* HgI$_{2}$(001)/hexagonal CdS(11$\bar{2}$0) interface: r2SCAN+rVV10 work per unit area to separate the interface into two free surfaces 0.173 J/m², minimum interfacial distance 3.48 Å, interfacial dipole shift -0.229 eV